DFT results

Q: What does PBEsol give for Mg3BiSb (C2/m, #12)?
A: The volume of the unit cell is 533.2 Å³ and the number of atoms in the cell is 20.